formula; symmetry; theory; result
Al8PdSi7O28; P1; r2SCAN; "volume of the unit cell (Z = 1) 474.8 Å³; volume per atom 10.79 Å³"
CoRhAs; Pnma; MACE-MPA-0 (machine-learned potential); "volume of the unit cell 158.2 Å³; number of atoms in the cell 12; volume per atom 13.18 Å³"
AgCuHf2Ge4; P-4m2; r2SCAN; "volume of the unit cell (8 atoms) 134.9 Å³; volume per atom 16.87 Å³"
antiperovskite InSc3C; -; RPBE; "volume of the unit cell 97.25 Å³; number of atoms in the cell 5; volume per atom 19.45 Å³"
Cu3Hg4; I4/mmm; PBEsol; "volume of the unit cell 235.7 Å³; number of atoms in the cell 14"
Tl5Br4I; I4/mmm; PBEsol; "volume of the unit cell 725.3 Å³; number of formula units Z 2"
CoIrSc2; Fm-3m; PET-OMat-S (machine-learned potential); "volume of the unit cell (16 atoms) 258.3 Å³; volume per atom 16.14 Å³"
NiPtSi3; P3m1; PBEsol; "volume of the unit cell 71.18 Å³; number of formula units Z 1; volume per atom 14.24 Å³"
ZnSnAsP; I212121; PBEsol; "volume of the unit cell 377.3 Å³; number of atoms in the cell 16"
SnCdNa2Te4; I-42m; r2SCAN+rVV10; "volume of the unit cell 492.0 Å³; number of formula units Z 2"
GaCuBa; P2_13; r2SCAN; volume of the unit cell (12 atoms) 307.8 Å³
Hf2LaKO6; Amm2; PBEsol; "volume of the unit cell 272.3 Å³; number of formula units Z 2"
Sc3B4; Immm; r2SCAN; "volume of the unit cell 167.4 Å³; number of formula units Z 2"
B1 SrTe; -; SevenNet-l3i5+D3(BJ) (machine-learned potential); "volume of the unit cell (8 atoms) 290.1 Å³; volume per atom 36.26 Å³"
RuCuCaGe2; I-4m2; HISS; "volume of the unit cell 174.1 Å³; number of formula units Z 2"
InAgLi2; F-43m; LDA; "volume of the unit cell 260.0 Å³; number of atoms in the cell 16"
BeMgC; P4/nmm; r2SCAN; volume of the unit cell (6 atoms) 54.36 Å³
Sn3Lu5O; I4/mcm; r2SCAN; "volume of the unit cell 856.8 Å³; number of formula units Z 4"
V3KSb5; P6/mmm; r2SCAN+rVV10; volume of the unit cell (9 atoms) 232.1 Å³
TiVRu2N2; Imm2; r2SCAN+SOC; "volume of the unit cell 134.8 Å³; number of atoms in the cell 12; volume per atom 11.23 Å³"
BaCaMg2Au4Sn2; C222; r2SCAN; "volume of the unit cell 485.9 Å³; number of formula units Z 2; volume per atom 24.30 Å³"
Rb5AuOBr2; Cmcm; r2SCAN+rVV10; volume of the unit cell (Z = 4) 1239 Å³
Li6TaNbO16; C2; PBE; "volume of the unit cell 529.0 Å³; number of atoms in the cell 48"
N2H8PdCl6; P2_1/c; r2SCAN+rVV10; "volume of the unit cell 459.3 Å³; number of formula units Z 2; volume per atom 13.51 Å³"